Computed values

[r2SCAN with HSE06 band edges] SnBa2 (Pnma), point defect Sr_Ba, site 4c at 0.15 0.25 0.58, in the growth that favours it most: formation energy with Fermi level in mid gap = -0.02 eV
[r2SCAN+rVV10 with HSE06 band edges] ordered CdTe0.2S0.8 (I-4m2), point defect V_Cd, site 4e at 0 0 0.19, in the growth that favours it most (remark: further charges may be stable): formation energy with Fermi level in mid gap = 1.14 eV
[r2SCAN with HSE06 band edges] alpha-ZnP2, point defect Si_P, site 8b at 0.18 0.7 0.44, in the growth that favours it most (remark: further charges may be stable): formation energy with Fermi level in mid gap = 1.40 eV
[r2SCAN with HSE06 band edges] ZnSeO3 (Pnma), point defect F_O, site 8d at 0.19 0.08 0.37, in the growth that favours it most: formation energy with Fermi level in mid gap = 1.69 eV
[r2SCAN with HSE06 band edges] MgGeO3 (Pbca), point defect H_i, in the growth that favours it most: formation energy with Fermi level in mid gap = 0.18 eV
[r2SCAN with HSE06 band edges] CdAsP (I212121), point defect V_As, in the growth that favours it most: formation energy with Fermi level in mid gap = 1.37 eV
[r2SCAN+rVV10 with HSE06 band edges] Ca3AsCl3 (Pm-3m), point defect As_i, in the growth that favours it most: formation energy with Fermi level in mid gap = 2.20 eV
[r2SCAN with HSE06 band edges] keutschite (Cu2AgAsS4), point defect V_S, in the growth that favours it most (remark: further charges may be stable): formation energy with Fermi level in mid gap = 0.76 eV
[r2SCAN with HSE06 band edges] BeHgS2 (I-42d), point defect V_Be, in the growth that favours it most (remark: further charges may be stable): formation energy with Fermi level in mid gap = 1.21 eV
[r2SCAN+rVV10 with HSE06 band edges] BaYCuSe3 (Cmcm), Y on Cu's site, in the growth that favours it most (remark: further charges may be stable): formation energy with Fermi level in mid gap = 2.62 eV
[r2SCAN+rVV10 with HSE06 band edges] Ba2GeP2 (P21/c), point defect H_i, in the growth that favours it most (remark: further charges may be stable): formation energy with Fermi level in mid gap = 1.11 eV
[r2SCAN+rVV10 with HSE06 band edges] Pr3Rb3P4S16 (P-1), point defect Cl_S, site 2i at 0.27 0.08 0.7, in the growth that favours it most: formation energy with Fermi level in mid gap = 1.23 eV
[r2SCAN with HSE06 band edges] BaZnCO3F2 (P63/m), point defect F_O, in the growth that favours it most (remark: further charges may be stable): formation energy with Fermi level in mid gap = 2.01 eV
[r2SCAN with HSE06 band edges] zircon-type VScO4, point defect Zr_Sc, in the growth that favours it most (remark: further charges may be stable): formation energy with Fermi level in mid gap = -1.05 eV
[r2SCAN with HSE06 band edges] chalcopyrite BeSiAs2 (I-42d), As vacancy, in the growth that favours it most: formation energy with Fermi level in mid gap = 2.79 eV
[r2SCAN with HSE06 band edges] LaSbO4 (P21/c), O vacancy, site 4e at 0.09 0.12 0.33, in the growth that favours it most (remark: further charges may be stable): formation energy with Fermi level in mid gap = 1.54 eV